First-principles data

W2B (I4/mcm) by r²SCAN => unit cell volume (12 atoms) 147.1 Å³
CoNi<sub>3</sub>Si<sub>8</sub> (R-3m) by SCAN => unit cell volume (hexagonal axes, 36 atoms) 457.5 Å³
Ta<sub>2</sub>VOs (Fm-3m) by PET-OMat-S (machine-learned potential) => unit cell volume (16 atoms) 254.6 Å³, volume per atom 15.91 Å³
La2AgCu (P4/mmm) by GGA-PBEsol => volume of the conventional unit cell 98.14 Å³, number of formula units Z 1, volume per atom 24.54 Å³
Au<sub>4</sub>Hf<sub>2</sub>Se<sub>5</sub>S (Pm) by PET-OMat-S (machine-learned potential) => unit cell volume 310.9 Å³, number of formula units Z 1
Cd2SSe (R-3m) by GGA-PBE => cell volume (hexagonal axes, 12 atoms) 265.9 Å³
EuTcO3 (Pnma) by HSE => volume of the unit cell 245.2 Å³, number of atoms in the cell 20
ordered Si<sub>0.5</sub>Ge<sub>0.5</sub>O<sub>2</sub> (I-4) by r²SCAN => conventional cell volume (12 atoms) 184.0 Å³
ScTaBi (I4/mmm) by PET-OMAD-S (machine-learned potential) => volume of the unit cell (12 atoms) 258.7 Å³
AgBiS<sub>2</sub> (P3<sub>1</sub>21) by r²SCAN => volume of the unit cell (12 atoms) 279.6 Å³, volume per atom 23.30 Å³
ordered Al<sub>0.75</sub>In<sub>0.25</sub>Se (P1) by r²SCAN+D4 => volume of the conventional unit cell (8 atoms) 215.8 Å³, volume per atom 26.97 Å³
Sc4Te3 (Cmmm) by r²SCAN => unit cell volume (14 atoms) 374.9 Å³, volume per atom 26.78 Å³
Al3GaN3As (Cm) by PET-OMat-S (machine-learned potential) => conventional cell volume 214.8 Å³, number of atoms in the cell 16, volume per atom 13.43 Å³
Ca<sub>4</sub>BiSb<sub>3</sub> (P3m1) by r²SCAN => cell volume 262.2 Å³, number of formula units Z 1
ScTi<sub>5</sub>N<sub>4</sub> (P-1) by r²SCAN => unit cell volume (Z = 2) 236.4 Å³
LuNiC<sub>2</sub> (Amm2) by r²SCAN => cell volume (Z = 2) 91.36 Å³
Ga<sub>4</sub>AlP<sub>2</sub>Bi<sub>3</sub> (R3m) by PW91 => unit cell volume (hexagonal axes) 858.1 Å³, number of formula units Z 3
Zr<sub>2</sub>BI<sub>2</sub> (P-3m1) by r²SCAN+rVV10 => unit cell volume (Z = 1) 120.4 Å³
ordered CsI<sub>0.5</sub>Br<sub>0.5</sub> (P4/mmm) by PBEsol+D3 => unit cell volume 167.6 Å³, number of atoms in the cell 4
CaLa<sub>2</sub>Si<sub>2</sub> (P4/mbm) by r²SCAN => cell volume V 277.0 Å³, number of formula units Z 2
Sn3C (P3m1) by vdW-DF-C09 => conventional cell volume 95.18 Å³, number of atoms in the cell 4, volume per atom 23.80 Å³
SrLaFeSnO<sub>6</sub> (Pc) by r²SCAN (remark: not the ground state) => cell volume (20 atoms) 255.8 Å³
MnPd<sub>3</sub>O<sub>6</sub> (Cmmm) by r²SCAN+rVV10 => volume of the conventional unit cell (Z = 2) 220.5 Å³
Ni<sub>3</sub>Pt (Pnma) by r²SCAN => unit-cell volume 192.5 Å³, number of atoms in the cell 16, volume per atom 12.03 Å³
IrPtGe<sub>2</sub> (Pmn2<sub>1</sub>) by r²SCAN => unit cell volume (Z = 2) 127.4 Å³
CoNiZn<sub>2</sub> (I4/mmm) by HSE => unit cell volume (Z = 2) 93.06 Å³, volume per atom 11.63 Å³
TaMoGe2Si2 (#38) by SevenNet-l3i5 (machine-learned potential) => unit cell volume (Z = 2) 179.7 Å³, volume per atom 14.97 Å³
SrAg2Al2 (I4/mmm) by GGA-PBEsol => unit cell volume (10 atoms) 217.4 Å³
Fe<sub>8</sub>Co<sub>8</sub>Ga<sub>5</sub>Te<sub>4</sub> (P4/mmm) by r²SCAN => unit-cell volume 399.0 Å³, number of atoms in the cell 25
Hf<sub>3</sub>TaV<sub>2</sub> (P4mm) by HSEsol => unit-cell volume 109.7 Å³, number of formula units Z 1
Mg<sub>2</sub>Cu<sub>3</sub>Zn (R-3m) by GGA-PBE => conventional cell volume (hexagonal axes) 267.0 Å³, number of formula units Z 3
TiRhAs (F-43m) by r²SCAN => unit cell volume (Z = 4) 201.3 Å³